Computed values

DFT-r2SCAN predicts that CaAuIn in P$\bar{6}$2m has an E$_{hull}$ of 10 meV per atom, a cohesion energy of 3.39 eV per atom, an electronic DOS g(E$_{F}$) of 0.54 per eV per atom, a band-structure Sommerfeld coefficient γ$_{band}$ of 3.78 mJ/(mol K²), a theoretical density of 8.20 g/cm^3 and a ΔE$_{f}$ with SOC of -0.771 eV per atom.
DFT-r2SCAN predicts that Ni$_{12}$AlAs$_{3}$ in P4/mmm has an E$_{hull}$ of 51 meV per atom, a cohesion energy of 4.46 eV per atom, an electronic DOS g(E$_{F}$) of 0.61 per eV per atom, a band-structure Sommerfeld coefficient γ$_{band}$ of 23.0 mJ/(mol K²) and a theoretical density of 8.93 g/cm^3.
DFT-r2SCAN gives CoPdSn$_{4}$ in P4/mmm an E$_{hull}$ of 29 meV per atom, a cohesion energy of 3.79 eV per atom, an electronic DOS g(E$_{F}$) of 0.39 per eV per atom, a band-structure Sommerfeld coefficient γ$_{band}$ of 5.46 mJ/(mol K²) and a theoretical density of 8.46 g/cm^3.
DFT-r2SCAN gives Ni$_{3}$PtAl$_{4}$ in R3 an E$_{hull}$ of 28 meV per atom, a cohesion energy of 5.01 eV per atom, an electronic DOS g(E$_{F}$) of 0.23 per eV per atom, a band-structure Sommerfeld coefficient γ$_{band}$ of 4.40 mJ/(mol K²), a theoretical density of 7.83 g/cm^3 and a ΔE$_{f}$ with SOC of -0.751 eV per atom.
DFT-r2SCAN predicts that YHf$_{2}$B$_{6}$ in P6/mmm has an E$_{hull}$ of 33 meV per atom, a cohesion energy of 6.90 eV per atom, an electronic DOS g(E$_{F}$) of 0.16 per eV per atom, a band-structure Sommerfeld coefficient γ$_{band}$ of 3.33 mJ/(mol K²), a theoretical density of 8.92 g/cm^3 and a ΔE$_{f}$ with SOC of -0.897 eV per atom.
DFT-r2SCAN gives CaIn in Cmmm an E$_{hull}$ of 0.0 meV per atom, a cohesion energy of 2.82 eV per atom, an electronic DOS g(E$_{F}$) of 0.39 per eV per atom, a band-structure Sommerfeld coefficient γ$_{band}$ of 1.86 mJ/(mol K²) and a theoretical density of 4.56 g/cm^3.
DFT-r2SCAN predicts that Er$_{2}$Au$_{2}$In in P4/mbm (remark: 4f levels left out) has an E$_{hull}$ of 0.0 meV per atom, an electronic DOS g(E$_{F}$) of 0.55 per eV per atom, a band-structure Sommerfeld coefficient γ$_{band}$ of 6.40 mJ/(mol K²), a theoretical density of 12.39 g/cm^3 and a ΔE$_{f}$ with SOC of -0.939 eV per atom.
r2SCAN+rVV10 gives CuInZrTe$_{2}$Se in Cmcm an E$_{hull}$ of 61 meV per atom, a cohesion energy of 4.15 eV per atom, an electronic DOS g(E$_{F}$) of 0.009 per eV per atom, a band-structure Sommerfeld coefficient γ$_{band}$ of 0.12 mJ/(mol K²), a theoretical density of 6.63 g/cm^3 and a ΔE$_{f}$ with SOC of -0.735 eV per atom.
DFT-r2SCAN predicts that HfZrTiPd$_{4}$As$_{4}$ in Pm has an E$_{hull}$ of 7 meV per atom, a cohesion energy of 4.90 eV per atom, an electronic DOS g(E$_{F}$) of 0.10 per eV per atom, a band-structure Sommerfeld coefficient γ$_{band}$ of 2.6 mJ/(mol K²), a theoretical density of 8.97 g/cm^3 and a ΔE$_{f}$ with SOC of -0.843 eV per atom.
DFT-r2SCAN gives ScMg$_{2}$Bi in P4/mmm an E$_{hull}$ of 147 meV per atom, a cohesion energy of 2.71 eV per atom, an electronic DOS g(E$_{F}$) of 0.68 per eV per atom, a band-structure Sommerfeld coefficient γ$_{band}$ of 6.40 mJ/(mol K²), a theoretical density of 5.39 g/cm^3 and a ΔE$_{f}$ with SOC of -0.250 eV per atom.
DFT-r2SCAN gives NiCu in Pmmn an E$_{hull}$ of 62 meV per atom, a cohesion energy of 4.21 eV per atom, an electronic DOS g(E$_{F}$) of 0.90 per eV per atom, a band-structure Sommerfeld coefficient γ$_{band}$ of 4.22 mJ/(mol K²) and a theoretical density of 9.29 g/cm^3.
DFT-r2SCAN predicts that Nb8RhSi2Sb4 in I-42m has an E$_{hull}$ of 18 meV per atom, a cohesion energy of 5.64 eV per atom, an electronic DOS g(E$_{F}$) of 0.52 per eV per atom, a band-structure Sommerfeld coefficient γ$_{band}$ of 18.3 mJ/(mol K²), a theoretical density of 8.48 g/cm^3 and a ΔE$_{f}$ with SOC of -0.542 eV per atom.